compound, space group, system, theory, "surface IP (HSE06, most stable facet) [eV]", depth of the HSE06 conduction band minimum below the vacuum level [eV], expt.
Zn2Te3O8, C2/c, (111) surface, "HSE06, as a correction to r²SCAN+rVV10", 6.98, 2.19, -
Mg₂HgS₃, "Fdd2, orthorhombic", (0 1 0) surface, "HSE06, as a correction to r²SCAN+rVV10", 6.91, 4.12, -
wurtzite ZnS, "P6₃mc, hexagonal", (101̄0) surface, "HSE06, as a correction to r²SCAN+rVV10", 6.79, 3.30, "ZnS (phase not stated): surface ionisation energy = 7.5 eV; ZnS (zincblende, F-43m): surface electron affinity = 3.9 eV"